compound & space group & functional & result \\
\hline
Ca3MgTe4 & Cmmm & r2SCAN+rVV10 & unit-cell volume 490.2 Å³; number of atoms in the cell 16 \\
Nb4Ru5Ag & C2/m & r²SCAN & unit-cell volume 315.1 Å³; number of atoms in the cell 20 \\
AlPO4 & C2 & r2SCAN+rVV10 & unit-cell volume 770.9 Å³; number of formula units Z 8 \\
half-Heusler ZrCoAs & - & r2SCAN-L & unit-cell volume 197.6 Å³; number of formula units Z 4 \\
Ru-Co-Cu-Ni compound Ru$_6$Co$_4$CuNi & P3m1, #156 & r²SCAN & unit-cell volume 149.3 Å³; number of formula units Z 1 \\
TiSiC$_2$ & P3m1, #156 & RPBE & unit-cell volume 48.19 Å³; number of atoms in the cell 4 \\
Cs$_2$ZnTeS & P2$_1$/m, #11 & r2SCAN+rVV10 & unit-cell volume (10 atoms) 394.6 Å³ \\
hafnium niobium nitride HfNb$_2$N & P4/nmm, #129 & GGA-PBEsol & unit-cell volume (8 atoms) 117.9 Å³ \\
Cu$_2$HgGeSeS$_3$ & Cm, #8 & r²SCAN & unit-cell volume (16 atoms) 330.9 Å³ \\
Ti-Pd-Cu compound TiPd$_{14}$Cu & P4/mmm, #123 & r²SCAN & unit-cell volume 235.2 Å³; number of atoms in the cell 16 \\
rubidium sodium manganese bromide Rb$_2$NaMnBr$_6$ & Fm-3m, #225 & r2SCAN+U+rVV10 & unit-cell volume 1235 Å³; number of atoms in the cell 40 \\
ZrIr2Pd & P4/mmm & r2SCAN+rVV10 & unit-cell volume 61.80 Å³; number of formula units Z 1; volume per atom 15.45 Å³ \\
LiAu3Ga & P213 & r²SCAN & unit-cell volume 331.0 Å³; number of formula units Z 4 \\
rock salt gallium monoarsenide & - & PW91 & unit-cell volume 157.5 Å³; number of formula units Z 4 \\
La-Co-Ga compound La$_2$Co$_2$Ga & R-3m, #166 & MACE-MPA-0 (machine-learned potential) & unit-cell volume (hexagonal axes, 15 atoms) 363.6 Å³ \\
α-elemental tin & - & GGA-PBEsol & unit-cell volume (8 atoms) 278.4 Å³ \\